Computed values

crystal	space group	method	remark	net moment [μB/formula unit]
Ba<sub>2</sub>HgAs<sub>2</sub>	#36	r2SCAN	-	0.00
LaTiO<sub>2</sub>N	#33	r2SCANh	-	0.00
Al3CrO6	R32	r2SCAN+U	-	0.00
LiMn<sub>3</sub>S<sub>6</sub>	#12	r2SCAN	-	10.0
MnS	P63mc	HSE06	-	0.00
Ba2ZnO3	C2/c	r2SCAN	-	0.00
YSc2Fe	P21/m	r2SCAN	-	0.00
NpS	#221	PBEsol	another spin order may be lower	4.50
Mn<sub>5</sub>SbTe<sub>8</sub>	#166	r2SCAN+rVV10	-	0.00
OsAs<sub>3</sub>	#204	r2SCAN	-	0.00
LaAl4Si3	Cmcm	PBEsol	-	0.00
Zr<sub>5</sub>Al<sub>2</sub>B<sub>8</sub>	#187	r2SCAN	-	0.00